Simulation summary

orthorhombic Ag12Sn3Sb in Pmm2 by DFT (r2SCAN) -> cell volume V (16 atoms) 303.8 Å³, volume per atom 18.99 Å³